DFT results

PET-OMat-S (machine-learned potential) predicts that ordered Ta0.5Nb1.5CP (P3m1) has a volume of the conventional unit cell (8 atoms) of 110.2 Å³ and a volume per atom of 13.78 Å³. SevenNet-0 (machine-learned potential) predicts that Ta4C2SbAs (P-6m2) has a volume of the conventional unit cell of 121.6 Å³, a number of atoms in the cell of 8 and a volume per atom of 15.20 Å³. r2SCAN+U predicts that Zn2CuSrF8 (Cmmm) has a volume of the conventional unit cell (Z = 2) of 319.9 Å³. GGA-PBEsol predicts that ordered CsCuTe0.5Se0.5 (Pm) has a volume of the conventional unit cell of 227.8 Å³ and a number of atoms in the cell of 6. GFN1-xTB (tight binding) predicts that Al2GaP3 (P3m1) has a volume of the conventional unit cell of 130.6 Å³, a number of atoms in the cell of 6 and a volume per atom of 21.77 Å³. r²SCAN gives TiY2N2 (Cm) a volume of the conventional unit cell (160 atoms) of 2515 Å³. HSE predicts that AlNiBO4 (Pnma) has a volume of the conventional unit cell (Z = 4) of 239.7 Å³. r2SCAN+D4 gives uranyl difluoride (UO2F2) (R-3m) a volume of the conventional unit cell (hexagonal axes, Z = 3) of 237.2 Å³. r²SCAN gives SnIn3Ni2O8 (C2/m) a volume of the conventional unit cell (28 atoms) of 351.4 Å³. r2SCAN+rVV10 predicts that PtMg8Cu16Ge7Te32 (I-42m) has a volume of the conventional unit cell (Z = 2) of 3574 Å³. r²SCAN gives Bi2YTm (P-3m1) a volume of the conventional unit cell of 126.8 Å³ and a number of atoms in the cell of 4. r2SCAN+rVV10 predicts that C22H17P (P2_1) has a volume of the conventional unit cell (Z = 2) of 763.2 Å³.